Computed values

Cr1 Fe3 O8 Zn2 (R-3m) by G₀W₀@HSE06 → minimum spin-conserving direct band gap (HSE06+G0W0) 3.80 eV, exchange splitting of the conduction band minimum from G0W0 on top of HSE06 1.43 eV, G₀W₀(HSE06) fundamental gap 3.61 eV, splitting between majority- and minority-spin valence band edges in HSE06-based G0W0 0.25 eV